First-principles data

Rb2SnO3 (space group Cmc21) / PBE / volume of the conventional unit cell (Z = 4): 481.4 Å³
trigonal Zr₇Mg₂C₃N₆ (space group P3̄1m, trigonal) / PBEsol / volume of the conventional unit cell (18 atoms): 214.2 Å³ / volume per atom: 11.90 Å³
tetragonal PtNaPS₄ (space group I4/mcm, tetragonal) / r2SCAN+D3(BJ)-ATM / volume of the conventional unit cell (28 atoms): 642.5 Å³
cubic MnNb (space group Pm3̄m, cubic) / SCAN+rVV10 / volume of the conventional unit cell (Z = 1): 28.07 Å³
monoclinic Al₉Mn₃Y (space group C2/m, monoclinic) / r2SCAN / volume of the conventional unit cell (26 atoms): 386.8 Å³
rhombohedral Ni₆V₇ (space group R3̄m, rhombohedral) / r2SCAN / volume of the conventional unit cell (hexagonal axes): 471.9 Å³ / number of atoms in the cell: 39
TaNbN2 (space group Ama2) / MACE-MPA-0 (machine-learned potential) / volume of the conventional unit cell: 349.1 Å³ / number of atoms in the cell: 32
rhombohedral CuFe₂Zr (space group R3m, rhombohedral) / r2SCAN / volume of the conventional unit cell (hexagonal axes): 513.7 Å³ / number of formula units Z: 9 / volume per atom: 14.27 Å³
tetragonal GaCa (space group I4₁/amd, tetragonal) / r2SCAN / volume of the conventional unit cell: 417.4 Å³ / number of formula units Z: 8
monoclinic HgIn₄Te₃ (space group P2/c, monoclinic) / r2SCAN / volume of the conventional unit cell (16 atoms): 481.0 Å³
tetragonal Cd₄SSe₂Te (space group I4̄2m, tetragonal) / PBEsol / volume of the conventional unit cell: 457.3 Å³ / number of formula units Z: 2
orthorhombic Sn₂InSbO₈ (space group Immm, orthorhombic) / r2SCAN / volume of the conventional unit cell (24 atoms): 292.1 Å³ / volume per atom: 12.17 Å³
Sn2O3 (space group P21/c) / r2SCAN / volume of the conventional unit cell: 307.8 Å³ / number of atoms in the cell: 20
tetragonal AuRu₂Y₃ (space group P4/mmm, tetragonal) / r2SCAN-L / volume of the conventional unit cell: 125.4 Å³ / number of formula units Z: 1
monoclinic Zn₂Co₄ZrHf₃ (space group C2, monoclinic) / r2SCAN / volume of the conventional unit cell: 305.2 Å³ / number of formula units Z: 2
triclinic VKOBr₃Cl (space group P1, triclinic) / optPBE-vdW / volume of the conventional unit cell: 187.6 Å³ / number of formula units Z: 1
rhombohedral Al₇Ag₂Sr₃ (space group R3̄m, rhombohedral) / r2SCAN / volume of the conventional unit cell (hexagonal axes): 787.0 Å³ / number of formula units Z: 3
Sc2PtAl (space group Pmm2) / r2SCAN / volume of the conventional unit cell: 73.84 Å³ / number of atoms in the cell: 4
La2PdGa (space group P4/mmm) / WC / volume of the conventional unit cell: 99.39 Å³ / number of atoms in the cell: 4
La2Mg16Zn (space group R3m) / r2SCAN / volume of the conventional unit cell (hexagonal axes): 1381 Å³ / number of atoms in the cell: 57
cubic CoCaNaH₆ (space group F4̄3m, cubic) / LAK / volume of the conventional unit cell (Z = 4): 339.8 Å³
cubic InPd₄Tb₃ (space group Im3̄m, cubic) / r2SCAN / volume of the conventional unit cell (16 atoms): 326.7 Å³
orthorhombic Al₄IrCo₃ (space group Pmmm, orthorhombic) / r2SCAN / volume of the conventional unit cell: 95.14 Å³ / number of atoms in the cell: 8
rhombohedral TlIO₃ (space group R3m, rhombohedral) / r2SCAN / volume of the conventional unit cell (hexagonal axes, 15 atoms): 278.4 Å³